| formula | space group | case | experimental value | functional | remark | result |
|---|---|---|---|---|---|---|
| SnReS4 | Pmma | - | - | PET-OMat-S (machine-learned potential) | doubtful: the cells may differ in a second way, such as a distortion that only some of them made, so their differences needn't come from the stated change | formation energy per atom -0.18 eV atom⁻¹ |
| trigonal Ca2 Te3 Zn1 | P3̄m1 | - | - | r²SCAN | without LO-TO splitting | highest Γ-point phonon frequency 229 cm^-1 |
| Y2In3 | Fdd2 | Ga substituting for In (11-fold site), 1 in 18 | - | r²SCAN | - | electronic DOS in a window of about ±0.4 eV centered on the Fermi energy 0.654 states/eV per atom |
| triclinic H1 O3 Ta1 | P1 | - | H1 O3 Ta1 (phase not stated): optical gap = 4.7 eV (powder, described as N-doped, UV-vis diffuse reflectance) | HSE06 | - | theoretical band gap Eg 4.30 eV |
| orthorhombic Ni1 Pt2 Ti3 | Cmmm | - | - | r²SCAN | - | Ti-site μ_spin magnitude (incl. SOC) 0.55 μ_B |
| V2CrMn3 | P4/mmm | - | - | r²SCAN | - | log-log slope of magnetic moment versus volume 1.17; bulk modulus 93.4 GPa |
| tetragonal Ca2 Ni4 P3 Si1 | P4mm | - | - | r²SCAN | - | bulk modulus B 122 GPa |
| rhombohedral Ag1 Ba2 Ga1 Mg6 | R3̄m | - | - | r²SCAN | - | Ba 5d PDOS at EF (states/eV/Ba atom) 0.93; Ag 4d PDOS at EF (states/eV/Ag atom) 0.026; Ga 4s PDOS at EF (states/eV/Ga atom) 0.020; Ga 4p PDOS at EF (states/eV/Ga atom) 0.35 |
| monoclinic Ca2 Nb1 O6 W1 | P2₁/c | - | - | r²SCAN | - | Curie–Weiss temperature -564 K |
| orthorhombic As1 Sb1 Se3 | Pnma | cobalt at the arsenic position, at the chemical potential limit most favorable to the defect | - | r²SCAN+rVV10 with HSE06 band edges | further charges may be stable | formation energy ΔEf with the Fermi level at the center of the bandgap 0.44 eV |
| Sr2FeH6 | Fm-3m | electrons | - | r²SCAN + spin-orbit coupling | - | thermoelectric power (TEP) at 600 K with doping of 1e+18 per cubic centimetre -718 μV/K; thermoelectric power (TEP) at 600 K with doping of 1e+19 per cubic centimetre -520 μV/K; thermoelectric power (TEP) at 600 K with doping of 1e+20 per cubic centimetre -324 μV/K; thermoelectric power (TEP) at 600 K with doping of 1e+21 per cubic centimetre -145 μV/K |
| AgRhO3 | Pmma | - | - | r²SCAN | - | shear modulus of elasticity 44.6 GPa; tensile modulus 122 GPa; Poisson's ratio (μ) 0.37; ρ 7.39 g/cm3; bulk modulus 160 GPa; universal elastic anisotropy (AU) 1.6 |